DFT results

Task: estimate the r2SCAN result for TmCuS2 (space group Pnma).
Answer: largest linear electro-optic coefficient 0.00 pm/V, maximum electro-optic figure of merit n³r 0.00 pm/V and max. EO figure of merit n³r/ε_r (ε_r parallel to the field) 0.00 pm/V